alpha-manganese orthosilicate by vdW-DF2 (remark: in its own antiferromagnetic order) -> net moment 0.00 μB per atom
Rb2ZnCr2Se4 (P42/nnm, no. 134) by r2SCAN+rVV10 -> net moment 0.89 μB per atom